Simulation summary

According to DFT (r2SCAN), Zr₆Sn₂C [No. 225] has an energy above the convex hull of 95 meV atom⁻¹, an E_coh per atom of 5.90 eV per atom, an electronic density of states at the Fermi level N(E_F) of 0.35 per eV per atom, a Sommerfeld parameter γ from the bare DOS at E_F of 7.29 mJ/(mol K²), a density ρ of 7.17 g/cc and a SOC-corrected formation energy of -0.533 eV per atom. At the DFT (r2SCAN) level, NiCu₂Zn₉ [No. 2] shows an energy above the convex hull of 62 meV atom⁻¹, an E_coh per atom of 2.23 eV per atom, an electronic density of states at the Fermi level N(E_F) of 0.24 per eV per atom, a Sommerfeld parameter γ from the bare DOS at E_F of 6.8 mJ/(mol K²) and a density ρ of 8.28 g/cc. At the DFT (r2SCAN) level, CaPdSn₂ [No. 11] shows an energy above the convex hull of 40 meV atom⁻¹, an E_coh per atom of 3.82 eV per atom, an electronic density of states at the Fermi level N(E_F) of 0.39 per eV per atom, a Sommerfeld parameter γ from the bare DOS at E_F of 3.68 mJ/(mol K²), a density ρ of 6.46 g/cc and a SOC-corrected formation energy of -0.643 eV per atom. According to DFT (r2SCAN), Ca2Ag5 [Ibam] has an energy above the convex hull of 45 meV atom⁻¹, an E_coh per atom of 2.85 eV per atom, an electronic density of states at the Fermi level N(E_F) of 0.38 per eV per atom, a Sommerfeld parameter γ from the bare DOS at E_F of 6.30 mJ/(mol K²) and a density ρ of 6.76 g/cc. At the DFT (r2SCAN) level, LaRhPdSnSb [No. 129] shows an energy above the convex hull of 33 meV atom⁻¹, an E_coh per atom of 4.78 eV per atom, an electronic density of states at the Fermi level N(E_F) of 0.49 per eV per atom, a Sommerfeld parameter γ from the bare DOS at E_F of 5.80 mJ/(mol K²), a density ρ of 8.83 g/cc and a SOC-corrected formation energy of -0.919 eV per atom. According to DFT (r2SCAN), CaNiSb2 [P4/nmm] has an energy above the convex hull of 67 meV atom⁻¹, an E_coh per atom of 3.57 eV per atom, an electronic density of states at the Fermi level N(E_F) of 0.54 per eV per atom, a Sommerfeld parameter γ from the bare DOS at E_F of 5.12 mJ/(mol K²), a density ρ of 6.07 g/cc and a SOC-corrected formation energy of -0.609 eV per atom. According to r2SCAN+rVV10, TaTe₂ [No. 194] has an energy above the convex hull of 27 meV atom⁻¹, an electronic density of states at the Fermi level N(E_F) of 0.54 per eV per atom, a Sommerfeld parameter γ from the bare DOS at E_F of 3.81 mJ/(mol K²), a density ρ of 8.86 g/cc and a SOC-corrected formation energy of -0.397 eV per atom. Measurements on TaTe2 (monoclinic, C2/m) find a density of 9.4 g/cm³ (298 K). At the DFT (r2SCAN) level, Ti₁₀CoSb₅ [No. 97] shows an energy above the convex hull of 5 meV atom⁻¹, an E_coh per atom of 4.57 eV per atom, an electronic density of states at the Fermi level N(E_F) of 0.76 per eV per atom, a Sommerfeld parameter γ from the bare DOS at E_F of 28.6 mJ/(mol K²), a density ρ of 6.67 g/cc and a SOC-corrected formation energy of -0.546 eV per atom. At the DFT (r2SCAN) level, Na₂HgPb [No. 216] shows an energy above the convex hull of 18 meV atom⁻¹, an E_coh per atom of 1.61 eV per atom, an electronic density of states at the Fermi level N(E_F) of 0.14 per eV per atom, a Sommerfeld parameter γ from the bare DOS at E_F of 1.32 mJ/(mol K²), a density ρ of 7.54 g/cc and a SOC-corrected formation energy of -0.295 eV per atom. At the DFT (r2SCAN) level, MnPd₆Cu [No. 225] shows an energy above the convex hull of 26 meV atom⁻¹, an E_coh per atom of 4.17 eV per atom, an electronic density of states at the Fermi level N(E_F) of 1.00 per eV per atom, a Sommerfeld parameter γ from the bare DOS at E_F of 18.80 mJ/(mol K²) and a density ρ of 10.81 g/cc. According to DFT (r2SCAN), Ca4InSi [C2/c] has an energy above the convex hull of 56 meV atom⁻¹, an E_coh per atom of 3.02 eV per atom, an electronic density of states at the Fermi level N(E_F) of 0.17 per eV per atom, a Sommerfeld parameter γ from the bare DOS at E_F of 2.34 mJ/(mol K²) and a density ρ of 2.71 g/cc. According to DFT (r2SCAN), La3Pd8Au [R3m] has an energy above the convex hull of 28 meV atom⁻¹, an E_coh per atom of 4.79 eV per atom, an electronic density of states at the Fermi level N(E_F) of 0.30 per eV per atom, a Sommerfeld parameter γ from the bare DOS at E_F of 8.5 mJ/(mol K²), a density ρ of 10.49 g/cc and a SOC-corrected formation energy of -0.785 eV per atom. According to DFT (r2SCAN), La₄PdSn₈ [No. 25] has an energy above the convex hull of 20 meV atom⁻¹, an E_coh per atom of 4.28 eV per atom, an electronic density of states at the Fermi level N(E_F) of 0.37 per eV per atom, a Sommerfeld parameter γ from the bare DOS at E_F of 11.4 mJ/(mol K²), a density ρ of 7.17 g/cc and a SOC-corrected formation energy of -0.754 eV per atom. At the DFT (r2SCAN) level, EuMgAg₅ [No. 119] shows an energy above the convex hull of 0.0 meV atom⁻¹, an E_coh per atom of 2.82 eV per atom, an electronic density of states at the Fermi level N(E_F) of 0.47 per eV per atom, a Sommerfeld parameter γ from the bare DOS at E_F of 7.77 mJ/(mol K²) and a density ρ of 8.39 g/cc. According to DFT (r2SCAN), VIr₅Al₄ [No. 123] has an energy above the convex hull of 15 meV atom⁻¹, an E_coh per atom of 6.40 eV per atom, an electronic density of states at the Fermi level N(E_F) of 0.21 per eV per atom, a Sommerfeld parameter γ from the bare DOS at E_F of 5.0 mJ/(mol K²), a density ρ of 13.76 g/cc and a SOC-corrected formation energy of -0.912 eV per atom. According to DFT (r2SCAN), Ag4S2F3 [C2/c] has an energy above the convex hull of 15 meV atom⁻¹, an E_coh per atom of 3.04 eV per atom, an electronic density of states at the Fermi level N(E_F) of 0.26 per eV per atom, a Sommerfeld parameter γ from the bare DOS at E_F of 5.49 mJ/(mol K²) and a density ρ of 6.38 g/cc. At the DFT (r2SCAN) level, SrPtZn₆ [No. 123] shows an energy above the convex hull of 117 meV atom⁻¹, an E_coh per atom of 2.33 eV per atom, an electronic density of states at the Fermi level N(E_F) of 0.45 per eV per atom, a Sommerfeld parameter γ from the bare DOS at E_F of 8.56 mJ/(mol K²), a density ρ of 7.42 g/cc and a SOC-corrected formation energy of -0.285 eV per atom. According to DFT (r2SCAN), Mn₂Co₅SiB₂ [No. 127] has an energy above the convex hull of 14 meV atom⁻¹, an E_coh per atom of 5.07 eV per atom, an electronic density of states at the Fermi level N(E_F) of 0.41 per eV per atom, a Sommerfeld parameter γ from the bare DOS at E_F of 9.7 mJ/(mol K²) and a density ρ of 7.66 g/cc. At the DFT (r2SCAN) level, V4WMn [P2/m] shows an energy above the convex hull of 44 meV atom⁻¹, an E_coh per atom of 5.04 eV per atom, an electronic density of states at the Fermi level N(E_F) of 0.83 per eV per atom, a Sommerfeld parameter γ from the bare DOS at E_F of 11.76 mJ/(mol K²), a density ρ of 9.01 g/cc and a SOC-corrected formation energy of -0.058 eV per atom. According to DFT (r2SCAN), SrCd₂Ge₂ [No. 139] has an energy above the convex hull of 16 meV atom⁻¹, an E_coh per atom of 2.70 eV per atom, an electronic density of states at the Fermi level N(E_F) of 0.41 per eV per atom, a Sommerfeld parameter γ from the bare DOS at E_F of 4.80 mJ/(mol K²) and a density ρ of 6.35 g/cc. When SrCd2Ge2 (I4/mmm) is measured, the density is 6.28 g/cm³ (ThCr2Si2 type, X-ray density, X-ray diffraction). According to DFT (r2SCAN), SrIn3 [Pmmn] has an energy above the convex hull of 52 meV atom⁻¹, an E_coh per atom of 2.68 eV per atom, an electronic density of states at the Fermi level N(E_F) of 0.37 per eV per atom, a Sommerfeld parameter γ from the bare DOS at E_F of 3.48 mJ/(mol K²) and a density ρ of 6.13 g/cc. At the r2SCAN+rVV10 level, Tl8HgO4 [C2/m] shows an energy above the convex hull of 58 meV atom⁻¹, an E_coh per atom of 2.95 eV per atom, an electronic density of states at the Fermi level N(E_F) of 0.007 per eV per atom, a Sommerfeld parameter γ from the bare DOS at E_F of 0.23 mJ/(mol K²), a density ρ of 9.24 g/cc and a SOC-corrected formation energy of -0.495 eV per atom. At the r2SCAN+rVV10 level, Pr₉Sb₅O₅ [No. 85] (remark: 4f levels left out) shows an energy above the convex hull of 0.0 meV atom⁻¹, an electronic density of states at the Fermi level N(E_F) of 0.25 per eV per atom, a Sommerfeld parameter γ from the bare DOS at E_F of 11.4 mJ/(mol K²), a density ρ of 6.63 g/cc and a SOC-corrected formation energy of -2.372 eV per atom. At the DFT (r2SCAN) level, WAlSi [No. 153] shows an energy above the convex hull of 0.0 meV atom⁻¹, an E_coh per atom of 5.66 eV per atom, an electronic density of states at the Fermi level N(E_F) of 0.49 per eV per atom, a Sommerfeld parameter γ from the bare DOS at E_F of 3.48 mJ/(mol K²), a density ρ of 9.34 g/cc and a SOC-corrected formation energy of -0.234 eV per atom.